{"formula": "triclinic Sr2CrN3", "sg": "No. 2", "case": "(010) surface, terminated by Sr over N", "xc": "r²SCAN", "remark": "The ionisation energy lies outside the usual range, so it may be wrong", "depth of empty surface states below the conduction band minimum [eV]": 0.57, "azimuthally averaged tensile surface stress [N/m]": 1.7}
{"formula": "Ru2B3", "sg": "P63/mmc", "xc": "LDA (VWN)", "DOS within ~0.4 eV of EF [states/eV per atom]": 0.213}
{"formula": "51R-SiC", "sg": "No. 160", "xc": "HSE06", "calculated electronic band gap [eV]": 2.93, "experiment": "SiC (4H, P63mc): band gap = 3.26 eV (below 5 K)"}
{"formula": "In3HfF7", "sg": "Cm", "xc": "r²SCAN", "energy above the hull (EAH) [meV atom⁻¹]": 56, "atomization energy per atom [eV per atom]": 4.61, "ρ [g/cm^3]": 4.97, "formation energy with SOC [eV per atom]": -2.816}
{"formula": "Am2AlH7", "sg": "C2/c", "xc": "r²SCAN", "magnetic moment [μ_B/atom]": 1.40}
{"formula": "rhombohedral Sc7NBr12", "sg": "No. 148", "xc": "r2SCAN+rVV10", "spin polarization of the density of states at the Fermi level [%]": 79}
{"formula": "triclinic MnTi5Te10", "sg": "No. 2", "xc": "r2SCAN+rVV10", "worst-axis resistivity scaling figure of merit ρ0 × λ [×10⁻¹⁶ Ω m²]": 115, "transport spin polarisation [%]": -7}
{"formula": "type-d KCuF3", "xc": "HSE06", "calculated electronic band gap [eV]": 4.43}